Simulation summary

We ran DFT (r2SCAN) on CuAl3Se5 (copper aluminum selenide) (P1) (remark: signs depend on the cell's orientation) and found that its piezo coefficient d31 is 0.0 pC/N, its piezo coefficient d32 is -0.4 pC/N, its piezo coefficient d33 is -0.4 pC/N, its piezo coefficient d34 is -0.4 pC/N, its piezo coefficient d35 is 1.9 pC/N and its piezo coefficient d36 is -1.2 pC/N. When intermetallic ZrTiPd (P4/nmm) (-0.8% equibiaxial strain in (001)) is calculated with DFT-PBEsol, the computed band gap E_g is 0.00 eV. We ran r2SCAN+rVV10 on CuHg2AlTe4 (copper mercury aluminum telluride) (Pmn2_1) and found that its cell volume per atom is 30.6 A^3/atom. When Zn2O2F4 (C2/m) is calculated with r2SCAN+rVV10, the stiffness coefficient c46 is 3.4 GPa. When interstitial Cu in amorphous HfO2 (mean over sites) is calculated with hybrid DFT (HSE06) (remark: this method missed its lab check; a learned potential made the glass), the unrelaxed charge transition level from E_VBM, +3 → +2 in the +3 geometry is 1.87 eV, the vertical charge transition level below the CBM, charge +3 to +2 is 3.71 eV, the unrelaxed charge transition level from E_VBM, +2 → +1 in the +2 geometry is 3.54 eV, the vertical charge transition level below the CBM, charge +2 to +1 is 2.07 eV, the unrelaxed charge transition level from E_VBM, +1 → +2 in the +1 geometry is 0.70 eV and the vertical charge transition level below the CBM, charge +1 to +2 is 4.92 eV. When Rb2AgVS4 (Fddd) is calculated with r2SCAN + spin-orbit coupling, the intrinsic Seebeck coefficient along the a axis at 900 K is 842 μV K⁻¹. When Mg2TeSe (P3m1) is calculated with r2SCAN+rVV10, the ratio of bulk modulus to shear modulus is 3.00, the longitudinal sound velocity is 4.18 km/s, the v_t is 2.01 km/s, the average speed of sound is 2.26 km/s, the θ_D is 217 K and the amorphous limit of the lattice thermal conductivity is 0.48 W m⁻¹ K⁻¹. We ran r2SCAN+U on K2NaTiF6 (potassium sodium titanium fluoride) (Immm) and found that its spontaneous magnetization is 0.080 T. We ran DFT (r2SCAN) on BeZnSeTe (R3m) and found that its length of lattice vector a is 4.008 Å and its cell parameter along the c axis is 19.55 Å. We ran MACE-MPA-0 (machine-learned potential) on AlB3NP3 (Pm) and found that its Voigt–Reuss–Hill shear modulus is 66.73 GPa, its aggregate Young's modulus Y (VRH) is 172.8 GPa, its Poisson's ratio (Hill) is 0.294, its H_V (empirical estimate) is 10.08 GPa, its polycrystalline longitudinal sound velocity is 8.823 km/s and its polycrystalline shear wave velocity is 4.763 km/s. We ran r2SCAN+rVV10 on K5NaO2Br2 (Amm2) and found that its energy spacing of the two uppermost valence bands is 0.00 eV. We ran r2SCAN with HSE06 band edges on Li_i in SmI3O9 (P2_1/c) (host decomposition products as atomic reservoirs) (remark: further charges may be stable) and found that its defect formation energy ΔH_D,q (q = +1, E_F = E_V) is -1.50 eV. When beta-BeO(100) (BeO termination above BeO) is calculated with DFT (r2SCAN), the outward displacement of the outermost O atoms relative to the slab centre is -0.09 Å and the outward displacement of the outermost Be atoms relative to the slab centre is -0.31 Å. We ran DFT (r2SCAN) on Ba4Al3Si5 (barium aluminum silicide) (P-6m2) and found that its resistivity × MFP, worst axis is 87.0 ×10⁻¹⁶ Ω m². When R-3m RbYS2(11-20) on I4/mmm Sr2ZnN2(001) is calculated with r2SCAN+rVV10 with HSE06 band edges, the VBM of RbYS2 relative to Sr2ZnN2 is -1.30 eV and the CBM of RbYS2 relative to Sr2ZnN2 is 0.30 eV. When intermetallic MgRh2Cu (P4/mmm) is calculated with DFT (r2SCAN), the mean Bader effective charge Q_B of Mg is 1.60 e, the mean Bader effective charge Q_B of Rh is -0.83 e and the mean Bader effective charge Q_B of Cu is 0.07 e. When Cr_Sb in Bi3SbO7 (P-1) (1a position with (x, y, z) = (0, 0, 0)) is calculated with r2SCAN with HSE06 band edges, the trap level E_t − E_v (+1/0) is 0.82 eV, the donor ionization energy (+1/0) is 2.71 eV, the acceptor ionization energy (0/-1) is 1.39 eV, the trap depth E_c − E_t (0/-1) is 2.14 eV, the trap level E_t − E_v (-1/-2) is 1.71 eV and the trap depth E_c − E_t (-1/-2) is 1.81 eV. When InMnCl2F (P4/mmm) is calculated with r2SCAN+U, the Néel point is 90 K, the T_ord (mean field) is 131 K, the Curie-Weiss temperature θ_CW is -150 K, the magnon energy bandwidth is 14 meV, the maximum spin wave speed c_max is 6.7 km/s and the lowest spin-wave speed c_min is 3.8 km/s. We ran MACE-MPA-0+D3(BJ) (machine-learned potential) on CaNaSbCl6 (P312) and found that its elastic constant C44 is 10.57 GPa, its Poisson's ratio (Hill) is 0.295, its polycrystalline longitudinal sound velocity is 3.575 km/s, its polycrystalline shear wave velocity is 1.926 km/s and its elastic Debye temperature θ_D is 211.9 K. We ran DFT (r2SCAN) on Na4CuCl5 (sodium copper chloride) (C2/m) and found that its cell volume per atom is 22.4 A^3/atom. When GaSc4Ge3O4 (P3m1) is calculated with DFT (r2SCAN), the magnetization M is 0.00 μB per atom. When I-42d SiO2(001) on F-43m BAs(110) is calculated with r2SCAN+rVV10, the shortest interfacial contact distance is 1.43 Å and the interface dipole is -0.143 eV. When TaTe5 (Cmcm) is calculated with r2SCAN+rVV10, the DOS at the Fermi level is 0.47 per eV per atom. We ran r2SCAN+rVV10 on NiSb2(110) deposited on KPrTe2(0001) and found that its shortest interfacial contact distance is 3.30 Å and its interface dipole is 2.40 eV.